Cu1 Ga1 Se1 Te1 (Cc, monoclinic) | DFT-PBE | unit cell volume (Z = 4): 406.7 Å³
Ga1 P1 S1 Se3 (P1, triclinic) | AM05 | volume of the unit cell: 154.9 Å³ | number of atoms in the cell: 6 | volume per atom: 25.81 Å³
LaRu2GeSi (I4mm) | PET-MAD-S 1.6 (machine-learned potential) | unit cell volume (Z = 2): 184.4 Å³
Al1 Sc1 Se3 (Cmc2₁, orthorhombic) | r²SCAN+rVV10 | cell volume (20 atoms): 498.6 Å³
As4 Co1 P4 Rh3 (P1, triclinic) | MACE-MPA-0 (machine-learned potential) | conventional cell volume: 192.0 Å³ | number of atoms in the cell: 12
ordered Hf₂TiSi₁.₅Ge₀.₅ (Amm2, orthorhombic) | optB88-vdW | unit cell volume: 350.8 Å³ | number of atoms in the cell: 20
Pb1 S1 Se1 Sn1 (R3m, rhombohedral) | DFT (LDA) | volume of the conventional unit cell (hexagonal axes, Z = 3): 387.8 Å³
Ni3 U1 (P6₃/mmc, hexagonal) | DFT-r2SCAN | volume of the conventional unit cell: 111.4 Å³ | number of atoms in the cell: 8
Ti5 V1 Zn2 (I4/mmm, tetragonal) | DFT-r2SCAN | unit cell volume: 257.6 Å³ | number of atoms in the cell: 16
brannerite-type CuV₂O₆ (C2/m, monoclinic) | r²SCAN+U+rVV10 | unit cell volume (Z = 2): 191.3 Å³
O4 Sc1 V1 (Cmcm, orthorhombic) | DFT-r2SCAN | volume of the unit cell: 314.3 Å³ | number of formula units Z: 4
Ag1 Ga5 In1 (P4/mmm, tetragonal) | DFT-r2SCAN | cell volume V: 137.9 Å³ | number of atoms in the cell: 7 | volume per atom: 19.70 Å³
Hg4SeS3 (P-43m) | DFT-PBEsol | cell volume V (8 atoms): 210.4 Å³
L12 Cu₃Pd | DFT-PBEsol | cell volume V (4 atoms): 48.87 Å³ | volume per atom: 12.22 Å³
Al1 C6 Nb12 Si5 (P-62m, hexagonal) | DFT-r2SCAN | volume of the unit cell (Z = 1): 335.9 Å³
Sr2BiSe4 (Pbam) | r²SCAN+rVV10 | unit-cell volume: 414.8 Å³ | number of formula units Z: 2
Cd1 Cu2 Ge1 Se3 Te1 (Cm, monoclinic) | r²SCAN+rVV10 | cell volume (Z = 2): 385.0 Å³
cubic NbN | DFT-PBEsol | unit cell volume (8 atoms): 83.90 Å³ | volume per atom: 10.49 Å³
C1 Ge1 Lu1 Ru2 (Cmcm, orthorhombic) | DFT-HSE06 | cell volume: 301.7 Å³ | number of atoms in the cell: 20
AlV2O5 (Fdd2) | r²SCAN+U | unit-cell volume: 734.7 Å³ | number of formula units Z: 8
SrBaZr2O6 (Amm2) | SevenNet-0+D3(BJ) (machine-learned potential) | volume of the unit cell: 297.4 Å³ | number of atoms in the cell: 20 | volume per atom: 14.87 Å³
O6 Pb1 Sr2 Ti1 (P4/mmm, tetragonal) | SevenNet-l3i5 (machine-learned potential) | unit cell volume: 139.9 Å³ | number of atoms in the cell: 10 | volume per atom: 13.99 Å³
Hg1 S4 Sn1 Zn1 (I-4, tetragonal) | DFT-PBEsol | cell volume V: 332.7 Å³ | number of atoms in the cell: 14
Nb3 Si1 Te6 (Pnma, orthorhombic) | r²SCAN+rVV10 | unit cell volume: 1046 Å³ | number of atoms in the cell: 40